DFT results

Within r2SCAN meta-GGA, Tb5Si3B (space group P63/mcm) is found to have a C_abs/V of a small sphere in water (400–700 nm) of 17 μm²/μm³ and a C_abs/V of a small sphere in water (700–1350 nm) of 7.0 μm²/μm³. Sb1 Ti1 Zn1 (space group P4/nmm) was studied in r2SCAN meta-GGA, where its C_abs/V of a small sphere in water (400–700 nm) equals 9.2 μm²/μm³ and its C_abs/V of a small sphere in water (700–1350 nm) equals 3.2 μm²/μm³. Ag1 Ba2 Ga4 Zn3 (space group P-4m2) was studied in r2SCAN meta-GGA, where its C_abs/V of a small sphere in water (400–700 nm) equals 19 μm²/μm³ and its C_abs/V of a small sphere in water (700–1350 nm) equals 5.6 μm²/μm³. Within r2SCAN meta-GGA, Ti3Ga2Al (space group C2/c) is found to have a C_abs/V of a small sphere in water (400–700 nm) of 14 μm²/μm³ and a C_abs/V of a small sphere in water (700–1350 nm) of 4.2 μm²/μm³.